{"formula": "YInSn2", "sg": "I4/mmm", "case": "119Sn Mössbauer spectrum", "xc": "r2SCAN", "Sn Mössbauer isomer shift with respect to CaSnO3 or SnO2 [mm/s]": 2.27, "quadrupole splitting (QS) at the Sn site [mm/s]": 0.93, "principal component of the electric field gradient at the tin site [×10²¹ V/m²]": -11.2, "ηQ(Sn)": 0.00}
{"formula": "(110)-oriented Nb5Ru3 surface", "sg": "P4/mmm, No. 123", "case": "4.5 Å film", "xc": "PBEsol", "surface energy σ [J/m^2]": 2.37}
{"formula": "Bi2MnTe4", "sg": "R-3m, No. 166", "xc": "r2SCAN+rVV10", "bulk modulus B0 [GPa]": 33}
{"formula": "Y5Sc3Se8", "sg": "R-3m, No. 166", "xc": "r2SCAN", "NN Sc–Se separation [Å]": 2.77, "NN Y–Se separation [Å]": 2.83}
{"formula": "Sn2AsTe", "sg": "P-3m1, No. 164", "xc": "r2SCAN+rVV10", "bulk modulus B0 [GPa]": 56}
{"formula": "(102)-oriented Ca3MgO4 surface", "sg": "Pmmm, No. 47", "case": "terminated by Ca3MgO4 over Ca3MgO4, from the bulk band edges", "xc": "HSE06", "surface ionization potential [eV]": 5.11}
{"formula": "ScGaO3", "sg": "Pcca, No. 54", "xc": "r2SCAN+D3(BJ)-ATM", "frequency of the lowest Γ-point optical mode (negative values denote imaginary frequencies) [cm⁻¹]": 90.19, "⟨ε∞⟩": 4.040, "static refractive index n(0) averaged over directions": 2.010}
{"formula": "NaSrCrH6", "sg": "F-43m, No. 216", "xc": "HSE06", "calculated direct band gap [eV]": 5.02}
{"formula": "Ba3Pd7Pt2", "sg": "R-3m, No. 166", "xc": "r2SCAN", "bare intraband plasma frequency ħω_p [eV]": 1.86, "minimum unscreened plasma energy over polarizations [eV]": 1.73, "first (lowest) plasmon energy [eV]": 23.87, "absorptance averaged over the solar spectrum in the opaque limit [%]": 46, "T_vis of a 10 nm film [%]": 22, "width of the photon-energy range with hyperbolic dispersion [eV]": 0.00}
{"formula": "(001)-oriented Ag2RhF5 surface", "sg": "Cmcm, No. 63", "case": "terminated by AgF2 over RhF, from the bulk band edges", "xc": "r2SCAN", "surface ionization potential [eV]": 6.53}
{"formula": "Fr2CaBr4", "sg": "I4/mmm, No. 139", "xc": "r2SCAN+rVV10", "conduction-band effective mass [m_e]": 0.35}
{"formula": "P-43m Cu3TaTe4(110) on F-43m AlSb(110)", "xc": "r2SCAN+rVV10 with HSE06 band edges", "band offset VBM(film) − VBM(substrate) [eV]": -0.204, "band offset CBM(film) − CBM(substrate) [eV]": -0.125}
{"formula": "film of NiGe(101) (Pnma) on CdSe(11-20) (P63mc)", "xc": "r2SCAN+rVV10 with HSE06 band edges", "remark": "this method failed a lab check: a barrier's change between two metals on one substrate", "Schottky barrier to the conduction band [eV]": 0.15, "Schottky barrier to the valence band [eV]": 1.30}
{"formula": "Ni2Rh2O5", "sg": "C2/c, No. 15", "xc": "r2SCAN+U", "E_form [eV/atom]": -0.99}
{"formula": "Sc0.5Zr0.5Al3", "sg": "Pm-3m, No. 221", "case": "random substitutional alloy", "xc": "r2SCAN", "energy of mixing [meV per atom]": -8.0, "interaction parameter of mixing Ω_mix [eV per shared site]": -0.127, "volumetric mass density [g/cc]": 3.63, "(V − V_Vegard)/V_Vegard [%]": -0.1}
{"formula": "SbCl3F2", "sg": "I-4", "xc": "r2SCAN+D4, without spin-orbit coupling, averaged at 300 K", "remark": "or more", "mean hole effective mass mh* [m_e]": 50.00}
{"formula": "MgSb2O6(100) (P42/mnm)/KO(010) (Cmce) stack", "xc": "r2SCAN+rVV10 with HSE06 band edges", "band offset VBM(film) − VBM(substrate) [eV]": -2.06, "band offset CBM(film) − CBM(substrate) [eV]": -3.02}
{"formula": "RbNaVI6", "sg": "P312, No. 149", "xc": "r2SCAN+U+rVV10", "average partial charge on rubidium by Bader partitioning [e]": 0.83, "average partial charge on sodium by Bader partitioning [e]": 0.86, "average partial charge on vanadium by Bader partitioning [e]": 1.52, "average partial charge on iodine by Bader partitioning [e]": -0.53}
{"formula": "(11-20)-oriented LiSiB surface", "sg": "P-6m2, No. 187", "xc": "r2SCAN", "workfunction [eV]": 3.46}
{"formula": "LiSnF5", "sg": "C2/c, No. 15", "xc": "r2SCAN", "average volume per atom [Å³/atom]": 14.2}
{"formula": "Sr2ScPd3Sn4", "sg": "P-4m2, No. 115", "xc": "r2SCAN", "N(EF) including spin-orbit coupling [per eV per atom]": 0.58}
{"formula": "Ge5STe4", "sg": "C2/m, No. 12", "xc": "PET-MAD-S 1.6 (machine-learned potential)", "remark": "without LO-TO splitting", "maximum zone-center phonon frequency (no LO-TO splitting) [cm⁻¹]": 166}
{"formula": "Ag3TaS4", "sg": "P-43m, No. 215", "case": "S 2p, reference: 2H-TaS2, in space group 194", "xc": "r2SCAN", "binding energy below the valence band edge [eV]": 161.55, "BE shift [eV]": 0.74, "initial-state core-level shift [eV]": 0.13, "relaxation contribution to the binding energy shift [eV]": 0.61}
{"formula": "Pt2Ge3", "sg": "Pnma, No. 62", "xc": "r2SCAN", "Fermi-level DOS projected onto Pt 5d orbitals (per eV per Pt atom)": 0.13, "Fermi-level DOS projected onto Ge 4s orbitals (per eV per Ge atom)": 0.029, "Fermi-level DOS projected onto Ge 4p orbitals (per eV per Ge atom)": 0.22}